Simulation summary

MnSO3F2 [No. 2] / r²SCAN+U / unit cell volume: 199.5 Å³ / number of formula units Z: 2
Tl3MnPu2Se6 (thallium manganese plutonium selenide) [No. 12] / r²SCAN+rVV10 / unit cell volume: 668.4 Å³ / number of atoms in the cell: 24
Ge / PBEsol / unit cell volume (8 atoms): 182.5 Å³
AlB4As5 [No. 160] / GFN1-xTB (tight binding) / unit cell volume (hexagonal axes, 30 atoms): 437.8 Å³